First-principles data

Within r2SCAN, BaMg4Ag2 [P42/mnm] is found to have a plasma frequency of 4.50 eV, a rms Fermi velocity of 6.17 ×10⁵ m/s, a resistivity times mean free path of 16.5 ×10⁻¹⁶ Ω m², a lowest plasma frequency of 4.21 eV, a highest plasma frequency of 5.05 eV and a resistivity times mean free path along best axis of 13.6 ×10⁻¹⁶ Ω m².
Cu2InAlTe4 [I-42m] was studied in r²SCAN+rVV10, where its energy above hull equals 3 meV/atom, its cohesive energy equals 3.45 eV/atom, its density equals 5.70 g/cm³ and its formation energy with spin-orbit coupling equals -0.353 eV/atom.
Rb2Pd3PtO6 [R-3m] was studied in r2SCAN, where its distance to the next valence band equals 0.00 eV.
Within r2SCAN, BaCoRhAsP [C222] (2 + 2 superlattice) is found to have a density of 6.859 g/cm³, a mean distance to the nearest neighbour of 2.515 Å, a lattice constant a of 5.516 Å, a lattice constant b of 12.89 Å, a lattice constant c of 11.03 Å and a mean distance from P to its 4 nearest neighbours of 2.277 Å.